Calculations on InScS₃ (Cmc2₁, no. 36) with r²SCAN+rVV10 yield a lattice contribution to the thermal conductivity at 300 K, maximized over direction (Boltzmann equation, r2SCAN functional) of 8.38 W/(m K).
With r2SCAN meta-GGA, we obtain for Pd₉Mn₂W (P4/mmm, no. 123) a mean Bader effective charge QB of W of 1.18 e, a mean Bader effective charge QB of Mn of 0.94 e and a mean Bader effective charge QB of Pd of -0.34 e.
With r²SCAN+U, we obtain for alluaudite-type KCu₄As₃O₁₂ a principal component of the electric field gradient at the potassium site of -1.58 ×10²¹ V/m², an asymmetry parameter of the electric field gradient at K of 0.32, a K quadrupolar coupling constant CQ (absolute value) of 2.31 MHz and a highest K NQR frequency of 1.17 MHz.
Calculations on TlUH2Br8 (P-1) with r²SCAN+rVV10 shifted to the HSE06 gap yield a refractive index (589 nm, 35° from c) of 1.95, a principal refractive index at 589 nm (33° from a) of 2.01 and a principal refractive index at 589 nm approximately along b* of 2.05.
Calculations on a zirconium-site vacancy in zirconia (Pca2₁, no. 29) with r²SCAN with HSE06 band edges (remark: further charges may be stable) yield a no-phonon line energy for electron trapping by the defect in charge state -1 of 3.73 eV, a relaxation energy E_rel (electron capture, initial charge -1) of 1.47 eV, a ⟨ħω⟩ (e⁻ capture, initial q = -1) of 78 meV, a Huang–Rhys factor (lower bound) for electron capture in the -1 charge state of 18.8, a classical barrier for electron capture by multiphonon emission at a center of charge -1 of 0.87 eV and a peak emission energy Eem for electron capture at charge -1 (if radiative) of 2.26 eV.
With r²SCAN, harmonic, we obtain for Pd₈GeTe₂ (R3c, no. 161) a max. phonon freq. (r2SCAN) of 219 cm^-1, a r2SCAN minimum phonon frequency ω_min over cell-doubling modes (< 0 if imaginary) of 20 cm^-1, a band-edge frequency ratio f_upper/f_lower of the first phononic bandgap calculated with r2SCAN (1 if no gap exists) of 1.04, an RMS displacement of Te along one axis at 0 K (r2SCAN) of 0.0372 angstrom, an average vibrational frequency of Te (r2SCAN) of 120 cm^-1 and a Te-sublattice mean force constant at the r2SCAN level of 126 N/m.
Calculations on AlMg₂La₃ (P4/mmm, no. 123) with r2SCAN meta-GGA yield a mean Bader effective charge QB of La of 0.83 e, a mean Bader effective charge QB of Mg of -0.54 e and a mean Bader effective charge QB of Al of -1.41 e.
With r²SCAN shifted to the HSE06 gap, we obtain for GaInCaO₄ (Cmcm, no. 63) a refractive index at 589 nm for light polarized along a of 1.85, a nb(589 nm) of 1.92 and a RI at 589 nm (along c) of 1.94.